r²SCAN predicts that RuRbBrF5 in P21/m, monoclinic has a magnetic moment of 0.00 μB per formula unit. rMS-RPBEl predicts that CoUP2 in P4/nmm, tetragonal has a magnetic moment of 2.20 μB per formula unit. r²SCAN gives GeTc2O6 in P-31m, trigonal a magnetic moment of 0.00 μB per formula unit. r²SCAN gives TiGe2O6 in Pmn21 a magnetic moment of 0.00 μB per formula unit.